{"formula": "TaPtSi", "sg": "P63mc, No. 186", "xc": "r²SCAN", "density [g/cm³]": 14.53, "mean distance to the nearest neighbour [Å]": 2.575, "lattice constant a [Å]": 4.250, "lattice constant c [Å]": 5.903, "mean distance from the Ta site to its 14 nearest neighbours [Å]": 2.880}
{"formula": "Rb2Na2BaBi2", "sg": "R-3m, No. 166", "xc": "r2SCAN+rVV10", "energy above hull [meV/atom]": 24, "cohesive energy [eV/atom]": 2.29, "density [g/cm³]": 4.72, "formation energy with spin-orbit coupling [eV/atom]": -0.667}